Calculated properties

At the BLYP+D3(BJ) level, ordered MgS₀.₂₅Se₀.₇₅ (space group Pmm2) shows a cell volume of 198.1 Å³ and a number of atoms in the cell of 8.

According to HSE06+D3(BJ), 2H-NbSe2 (space group P63/mmc) has a conventional cell volume of 123.2 Å³ and a number of formula units Z of 2.

At the r2SCAN+rVV10 level, W₃Mo₅N₈ (space group Cm) shows a unit cell volume of 323.5 Å³ and a number of formula units Z of 2.

At the MS2 level, bismuth oxyselenide (Bi₂O₂Se) (space group I4/mmm) shows a unit cell volume (Z = 2) of 182.8 Å³.

According to DFT-PBEsol, CaSb₄ (space group P2₁/c) has a unit cell volume (10 atoms) of 349.2 Å³ and a volume per atom of 34.92 Å³.

According to HISS+SOC, Pb₄SSe₂Te (space group P2/m) has a unit-cell volume of 233.2 Å³ and a number of formula units Z of 1.

According to r2SCAN+U, PbLa₂MnO₆ (space group R3) has a cell volume (hexagonal axes, Z = 3) of 431.7 Å³.

According to DFT (r2SCAN), LiAuF2 (space group R-3m) has a unit cell volume (hexagonal axes) of 143.0 Å³ and a number of atoms in the cell of 12.

At the PET-OMAD-S (machine-learned potential) level, MgBePb2P4 (space group I-4) shows a volume of the conventional unit cell (Z = 2) of 370.7 Å³.

At the DFT-PBEsol level, Ni2BeSi2 (space group P-3m1) shows a cell volume (Z = 1) of 55.85 Å³.

At the hybrid DFT (HSE06) level, Ta₂Nb₃Fe (space group Cm) shows a unit cell volume (Z = 2) of 206.5 Å³.

At the hybrid DFT (HSE06) level, Ni₂Zn₂Ge (space group P-3m1) shows a unit cell volume of 68.17 Å³, a number of atoms in the cell of 5 and a volume per atom of 13.63 Å³.

At the DFT (r2SCAN) level, Mn₃Cu₄Au₂Al₃ (space group P-3m1) shows a cell volume (Z = 1) of 168.8 Å³.

According to r2SCAN+rVV10, Ba₁₀Au₃I₁₇ (space group P2₁/m) has a unit cell volume (60 atoms) of 2404 Å³ and a volume per atom of 40.06 Å³.

At the hybrid DFT (HSE06) level, HgGa₂O₄ (space group Fd-3m) shows a unit cell volume (56 atoms) of 654.6 Å³.

According to RPBE, chromium(II) fluoride (CrF₂) (space group P2₁/c) has a cell volume of 94.26 Å³ and a number of atoms in the cell of 6.

At the DFT-PBEsol level, Cs2LaBiTe4 (space group P2/m) shows a volume of the unit cell (Z = 1) of 326.4 Å³ and a volume per atom of 40.80 Å³.

According to r2SCAN+rVV10, BABF (BaAl(BO₃)F₂) (space group P6₃/m) has a volume of the unit cell of 190.4 Å³, a number of atoms in the cell of 16 and a volume per atom of 11.90 Å³.

At the optB86b-vdW level, 1T-zirconium ditelluride (space group P-3m1) shows a cell volume of 89.22 Å³, a number of atoms in the cell of 3 and a volume per atom of 29.74 Å³.

At the r2SCAN+U level, CaCuF₄ (space group I4/mcm) shows a cell volume V (24 atoms) of 298.6 Å³.

At the SevenNet-0 (machine-learned potential) level, MgCr₅Te₃Se₅ (space group Cm) shows a volume of the unit cell of 633.9 Å³ and a number of formula units Z of 2.

At the DFT (r2SCAN) level, ErPdSb (space group F-43m) shows a unit-cell volume (Z = 4) of 276.8 Å³.

At the DFT (r2SCAN) level, half-Heusler MnPtSn shows a unit cell volume (Z = 4) of 239.0 Å³.

According to DFT-PBEsol, Cs₂V₂Br₅Cl (space group Amm2) (remark: not the ground state) has a unit-cell volume of 603.5 Å³, a number of atoms in the cell of 20 and a volume per atom of 30.18 Å³.